Crystal, Space group, Case, Theory, Remark, net spin moment [μB/atom]
GdYb2VO6, C2/m, -, r2SCAN+U, -, 0.70
LaGd3V4O16, C222, -, r2SCAN, -, 0.29
Sc2Fe2GeSiC, Cm, -, r2SCAN, -, 0.00
Lu2OF4, P4_2/m, -, r2SCAN, -, 0.00
Sn9As6OS2, Cm, -, r2SCAN, -, 0.00
Rb2CaNiBr6, Fm-3m, -, r2SCAN+U+rVV10, -, 0.00
VRhGe, Pnma, -, r2SCAN, -, 0.00
GaIrO4, I4_1md, -, r2SCAN, -, 0.00
TiMn2Pt, P4/mmm, -, r2SCAN, -, 1.46
TaNbCu2Al2, Amm2, -, r2SCAN, -, 0.00
Ba20Ta8O39, C2, -, r2SCAN, -, 0.00
MoNi9Sn2, P4/mmm, -, r2SCAN, -, 0.07
Ba2CrNbS6, Fm-3m, -, MS1, not the ground state, 0.30
NaLa10Ni2Ru8Si8O, Amm2, -, r2SCAN, the magnetic order is undecided, 0.02
BaCaMnTe3, Cmcm, -, r2SCAN+rVV10, -, 0.00
ScMoC2, P6_3/mmc, -, r2SCAN, -, 0.00
CdInPS, R3m, -, HSE06+D3, -, 0.00
BaY2ZnO5, Pnma, -, r2SCAN+rVV10, -, 0.00
BiGaTeO6, P-31c, -, r2SCAN+rVV10, -, 0.00
NbFeB, P-62m, -, r2SCAN, -, 0.12
KCePuS4, Imma, -, r2SCAN+rVV10, -, 0.71
FeRhCoSi, F-43m, -1% uniaxial strain along [001], SCAN+rVV10, -, 1.38
Y2Co3, Immm, -, r2SCAN, -, 0.00
TiVS2, Pmma, -, r2SCAN, -, 0.00